First-principles data

| Formula | Space group | Theory | Result |
|---|---|---|---|
| Ni4MgLa2Ge3 | P-4m2 | r²SCAN | unscreened Drude plasma energy 3.65 eV; unscreened plasma energy (minimum over polarisation directions) 2.74 eV; energy of the lowest plasmon mode 14.70 eV; plasmonic figure of merit −ε′/ε″ at 633 nm 0.07; percentage of solar radiation absorbed by an opaque slab 43 %; VLT (10 nm film) 31 % |
| AuSr2Si3 | Fmmm | r²SCAN | unscreened Drude plasma energy 1.75 eV; unscreened plasma energy (minimum over polarisation directions) 1.37 eV; energy of the lowest plasmon mode 13.03 eV; percentage of solar radiation absorbed by an opaque slab 59 %; VLT (10 nm film) 26 %; bandwidth of hyperbolic dispersion 0.00 eV |
| Cu2Pt8Ti | C2/m | r²SCAN | unscreened Drude plasma energy 2.96 eV; unscreened plasma energy (minimum over polarisation directions) 2.77 eV; plasmonic figure of merit −ε′/ε″ at 633 nm 0.32; percentage of solar radiation absorbed by an opaque slab 31 %; VLT (10 nm film) 13 %; bandwidth of hyperbolic dispersion 0.00 eV |
| CaPtAu3 | Cmcm | r²SCAN | unscreened Drude plasma energy 3.98 eV; unscreened plasma energy (minimum over polarisation directions) 3.50 eV; plasmonic figure of merit −ε′/ε″ at 633 nm 0.10; percentage of solar radiation absorbed by an opaque slab 44 %; VLT (10 nm film) 27 %; bandwidth of hyperbolic dispersion 0.00 eV |
| Al5Zn3Ca2 | P-4m2 | r²SCAN | unscreened Drude plasma energy 4.83 eV; unscreened plasma energy (minimum over polarisation directions) 2.62 eV; energy of the lowest plasmon mode 13.24 eV; plasmonic figure of merit −ε′/ε″ at 633 nm 0.09; percentage of solar radiation absorbed by an opaque slab 37 %; VLT (10 nm film) 16 % |
| Ba2PdBi2 | C2/m | r2SCAN+rVV10 | unscreened Drude plasma energy 1.95 eV; unscreened plasma energy (minimum over polarisation directions) 1.55 eV; energy of the lowest plasmon mode 10.68 eV; percentage of solar radiation absorbed by an opaque slab 60 %; VLT (10 nm film) 33 %; bandwidth of hyperbolic dispersion 0.00 eV |
| PtMgSr2 | Cmcm | r²SCAN | unscreened Drude plasma energy 3.07 eV; unscreened plasma energy (minimum over polarisation directions) 2.96 eV; energy of the lowest plasmon mode 8.57 eV; plasmonic figure of merit −ε′/ε″ at 633 nm 0.73; percentage of solar radiation absorbed by an opaque slab 41 %; VLT (10 nm film) 47 % |
| GaZr3N2 | P63/mmc | r²SCAN | unscreened Drude plasma energy 3.03 eV; energy of the lowest plasmon mode 15.14 eV; plasmonic figure of merit −ε′/ε″ at 633 nm 0.08; percentage of solar radiation absorbed by an opaque slab 39 %; VLT (10 nm film) 20 %; bandwidth of hyperbolic dispersion 0.00 eV |